DFT results

According to DFT-r2SCAN, hexagonal PaNi3 (space group P63/mmc, No. 194) has a net moment of 0.00 μB/formula unit.

According to DFT-r2SCAN, KInZrS4 (space group P21/m) has a total spin moment of 0.00 μB per formula unit.

At the RPBE level, cubic CeB6 (cerium hexaboride) (space group Pm-3m, No. 221) (remark: in its own antiferromagnetic order) shows a magnetic moment per formula unit of 0.00 μB.

At the r2SCAN+rVV10 level, tetragonal ZnBeS2 (space group I-42d, No. 122) shows a magnetic moment per formula unit of 0.00 μB.

At the LDA (VWN) level, cubic Ca2CrReO6 (space group Fm-3m, No. 225) (remark: doubtful) shows a total magnetic moment per formula unit of 1.00 μB.

At the r2SCAN+rVV10 level, Y2Sc2Tl2O (space group I4/mmm) shows a net moment per formula unit of 0.00 μB.

At the DFT-r2SCAN level, monoclinic Ca2MgRuO6 (space group P21/c, No. 14) shows a net magnetic moment of 2.0 μB per formula unit.

At the DFT-r2SCAN level, triclinic Na3LuF6 (space group P-1, No. 2) shows a magnetic moment of 0.00 μB/formula unit.

At the r2SCAN+U level, Zn7Fe22O40 (space group P1) shows a magnetic moment of 70.00 μB/formula unit.

According to r2SCAN+rVV10, triclinic K4(S4)(SH)2 (space group P1, No. 1) has a M_tot per f.u. of 0.00 Bohr magnetons.

According to r2SCAN+rVV10, PbLaS (space group P4/nmm) has a net magnetic moment of 0.00 μB/formula unit.

According to DFT-r2SCAN, cubic MoTc2Al (space group Fm-3m, No. 225) has a M_tot per f.u. of 0.00 Bohr magnetons.

At the DFT (LDA) level, Fe2PdAl2B2 (space group Cmmm) (remark: other calculations of this phase find no net moment) shows a total moment μ_tot of 1.63 μB per formula unit.

According to r2SCAN+U, monoclinic Fe3GeO6 (space group C2, No. 5) has a net moment per formula unit of 9.0 μB.

According to DFT-r2SCAN, ZnGa5HfN7 (space group Cm) has a total spin moment per formula unit of 0.00 μB.

According to DFT-r2SCAN, tetragonal CrCo2PdN (space group P4/mmm, No. 123) (remark: another spin order may be lower) has a total moment μ_tot of 6.34 μB per formula unit.

At the r2SCAN+rVV10 level, Ca2MgS3 (space group P-3m1) shows a net magnetic moment of 0.00 μB per formula unit.

At the DFT-r2SCAN level, orthorhombic MnFePtNi (space group Pmmm, No. 47) (remark: not the ground state) shows a total magnetic moment of 7.52 μB/formula unit.

At the r2SCAN+U level, rhombohedral MgFe2TiO6 (space group R3, No. 146) shows a net moment per formula unit of 0.00 μB.

At the DFT-HSE06 level, triclinic Cs3InO3 (space group P-1, No. 2) shows a net magnetic moment of 0.00 μB per formula unit.

At the DFT-r2SCAN level, orthorhombic YRuWO6 (space group Pna21, No. 33) shows a total magnetic moment per formula unit of 1.00 μB.

At the DFT-r2SCAN level, orthorhombic perovskite lanthanum orthochromite shows a net magnetic moment of 0.00 μB per formula unit.

At the r2SCANh level, monoclinic Y11Ga20CrO48 (space group C2, No. 5) (remark: the magnetic order is undecided) shows a net magnetic moment of 3.00 μB/formula unit.

At the DFT-r2SCAN level, tetragonal Ti3Fe4Ge (space group P4/mmm, No. 123) shows a magnetic moment of 0.00 μB/formula unit.

At the r2SCAN+rVV10 level, Tl2ThTe3 (space group P63/mcm) shows a magnetic moment of 0.00 μB per formula unit.

According to r2SCAN+U, cubic MgZnMo4O8 (space group F-43m, No. 216) has a magnetic moment per formula unit of 0.00 μB.

At the DFT-PBEsol level, tetragonal Ba2ZrRuO6 (space group P4/mmm, No. 123) (remark: not the ground state; doubtful) shows a total magnetic moment per formula unit of 0.70 μB.

At the DFT-r2SCAN level, Li5MnN4 (space group Pmmn) shows a magnetic moment per formula unit of 0.00 μB.

According to RPBE, Mn6GeSi (space group P4/mmm) (remark: not the ground state) has a net magnetic moment of 10.58 μB per formula unit.

At the DFT-PBE level, RbMgNdHg (space group F-43m) (remark: not the ground state; doubtful: the cells may be in different spin or electronic states, so their differences needn't come from the stated change) shows a total moment μ_tot of 4.13 μB per formula unit.

According to DFT-r2SCAN, SrInBi (space group Pnma) has a net moment per formula unit of 0.00 μB.

At the HSE06+D3 level, orthorhombic BiSbSe2S (space group Pnma, No. 62) shows a magnetic moment of 0.00 μB/formula unit.